MACE-MPA-0 (machine-learned potential) run on YScSbAsO8 [I-4m2] finished: volume of the unit cell (24 atoms) = 324.9 Å³
r2SCAN+rVV10 run on TiPt2Se5Te [P3m1] finished: volume of the unit cell = 204.4 Å³, number of atoms in the cell = 9, volume per atom = 22.72 Å³
r²SCAN run on Ti3Ta2C4 [C2/m] finished: volume of the unit cell = 211.0 Å³, number of atoms in the cell = 18
r²SCAN run on NaTi2S4 [R-3m] finished: volume of the unit cell (hexagonal axes, 21 atoms) = 400.9 Å³